compound, space group, method, n(E ⊥ c) at 589 nm, RI at 589 nm (along c)
AgLa2LiO2Se2, P-4m2, r2SCAN shifted to the HSE06 gap, 2.57, 2.51